| Compound | Symmetry | System | Theory | Remark | Result |
|---|---|---|---|---|---|
| CaAlBr₆ | Fm-3m, no. 225 | - | PET-MAD-S 1.6 (machine-learned potential) | without LO-TO splitting | ω_max(Γ) 245 cm^-1 |
| BaAgScTe₃ | P2₁/m, no. 11 | (001) facet, Te termination above Te and Sc | r²SCAN+rVV10 | - | surface energy 0.44 J/m² |
| BaInAlF₆ | P3m1, no. 156 | n-type carriers | r²SCAN + SOC | - | S at carrier concentration 1e+18 cm⁻³ and T = 900 K -763 μV/K; S at carrier concentration 1e+19 cm⁻³ and T = 900 K -565 μV/K; S at carrier concentration 1e+20 cm⁻³ and T = 900 K -368 μV/K; S at carrier concentration 1e+21 cm⁻³ and T = 900 K -181 μV/K |
| Cd₃STe₂ | C2, no. 5 | constrained to the Hg₃STe₂ lattice | r²SCAN | - | ⟨d_NN⟩ 2.786 Å; mean first-shell distance ⟨R⟩ for the Cd site 2.815 Å |